First-principles data

r2SCAN shifted to the HSE06 gap run on NaLi3Pb2O6 (C2/m) finished: onset of direct absorption at 1 per μm = 3.22 eV, computed onset above band gap = 0.36 eV, onset of direct absorption at 10 per μm = 3.69 eV, direct absorption at 589 nm = 0.00 per μm, efficiency of an ideal solar cell 0.5 μm thick by direct absorption = 2.9 %
r2SCAN shifted to the HSE06 gap run on rhombohedral BiLi4S8Tb3 (R-3m) (remark: 4f levels left out) finished: onset of direct absorption at 1 per μm = 3.44 eV, computed onset above band gap = 0.66 eV, onset of direct absorption at 10 per μm = 4.00 eV, direct absorption at 589 nm = 0.00 per μm, efficiency of an ideal solar cell 0.5 μm thick by direct absorption = 1.3 %